{"compound": "MgScTa", "space_group": "P3m1", "method": "DFT (PBEsol)", "cell volume V [Å³]": 61.34, "number of atoms in the cell": 3, "volume per atom [Å³]": 20.45}
{"compound": "Ba2LuPuO6", "space_group": "C2/m", "method": "r2SCAN meta-GGA", "cell volume V [Å³]": 318.0, "number of formula units Z": 2, "volume per atom [Å³]": 15.90}